We ran r2SCAN on triclinic Sn2Si3GeSe12 [P1, No. 1] and found that its cell volume is 510.5 Å³ and its number of formula units Z is 1.